Calculated properties

compound; symmetry; system; theory; result
monoclinic SrTeO3 (strontium tellurite); P2_1/c; at 300 K; r2SCAN meta-GGA; "median free path (heat carriers) 20 nm; median speed (heat carriers) 2.2 km/s; median lifetime (heat carriers) 7.9 ps"
MnHfBr6; P-31c; at 300 K; r2SCAN+U+rVV10; "median free path (heat carriers) 17 nm; median speed (heat carriers) 1.4 km/s; median lifetime (heat carriers) 10 ps"
α-iron tetraphosphide; -; at 300 K; r2SCAN meta-GGA; "median free path (heat carriers) 100 nm; median speed (heat carriers) 4.6 km/s; median lifetime (heat carriers) 21 ps"
orthorhombic cesium samarium zinc telluride (CsSmZnTe3); Cmcm; at 300 K; r2SCAN+rVV10; "median free path (heat carriers) 13 nm; median speed (heat carriers) 1.3 km/s; median lifetime (heat carriers) 10 ps"
rhombohedral scandium indium chromium oxide (ScIn2CrO6); R3; at 300 K; r2SCAN+U; "median free path (heat carriers) 110 nm; median speed (heat carriers) 3.5 km/s; median lifetime (heat carriers) 24 ps"
monoclinic manganese tantalum selenide (MnTa2Se4); C2/m; at 300 K; r2SCAN meta-GGA; "median free path (heat carriers) 21 nm; median speed (heat carriers) 2.1 km/s; median lifetime (heat carriers) 10 ps"
cubic Ca4As2Se; Fd-3m; at 300 K; r2SCAN+rVV10; "median free path (heat carriers) 51 nm; median speed (heat carriers) 2.0 km/s; median lifetime (heat carriers) 22 ps"
rhombohedral sodium cadmium phosphide (Na4CdP2); R-3m; at 300 K; r2SCAN+rVV10; "median free path (heat carriers) 18 nm; median speed (heat carriers) 2.4 km/s; median lifetime (heat carriers) 7.6 ps"
calcite-type manganese carbonate; -; at 600 K; r2SCAN+U; "median free path (heat carriers) 6.5 nm; median speed (heat carriers) 3.1 km/s; median lifetime (heat carriers) 1.8 ps"
schafarzikite-type MnSb2O4; -; at 300 K; r2SCAN+U; "median free path (heat carriers) 16 nm; median speed (heat carriers) 1.9 km/s; median lifetime (heat carriers) 9.8 ps"
orthorhombic AgSbS; Pnma; at 300 K; r2SCAN+rVV10; "median free path (heat carriers) 3.9 nm; median speed (heat carriers) 1.3 km/s; median lifetime (heat carriers) 3.0 ps"
orthorhombic GaTeF; Pnnm; at 300 K; r2SCAN+rVV10; "median free path (heat carriers) 18 nm; median speed (heat carriers) 1.6 km/s; median lifetime (heat carriers) 10 ps"
monoclinic BaCrTeO6; C2; at 300 K; r2SCAN meta-GGA; "median free path (heat carriers) 17 nm; median speed (heat carriers) 2.8 km/s; median lifetime (heat carriers) 7.0 ps"
KHf2(PO4)3; R-3c; at 300 K; r2SCAN meta-GGA; "median free path (heat carriers) 3.3 nm; median speed (heat carriers) 2.6 km/s"
monoclinic Ba2SiTe2S2; P2_1/m; at 600 K; r2SCAN+rVV10; "median free path (heat carriers) 11 nm; median speed (heat carriers) 1.7 km/s; median lifetime (heat carriers) 5.7 ps"
orthorhombic La4SiO8; Pnma; at 600 K; r2SCAN meta-GGA; "median free path (heat carriers) 5.8 nm; median speed (heat carriers) 2.3 km/s; median lifetime (heat carriers) 2.3 ps"
monoclinic gadolinium ruthenium oxide (GdRuO4); C2/c; at 600 K; r2SCAN meta-GGA; "median free path (heat carriers) 20 nm; median speed (heat carriers) 2.9 km/s; median lifetime (heat carriers) 6.0 ps"
rhombohedral HgIn4As4Se; R3m; at 300 K; r2SCAN+rVV10; "median free path (heat carriers) 26 nm; median speed (heat carriers) 1.6 km/s; median lifetime (heat carriers) 16 ps"
monoclinic calcium yttrium bismuth selenide (CaYBiSe4); P2/m; at 300 K; r2SCAN+rVV10; "median free path (heat carriers) 23 nm; median speed (heat carriers) 1.8 km/s; median lifetime (heat carriers) 15 ps"
high-temperature monoclinic bismuth phosphate; -; at 300 K; r2SCAN meta-GGA; "median free path (heat carriers) 19 nm; median speed (heat carriers) 2.3 km/s; median lifetime (heat carriers) 7.6 ps"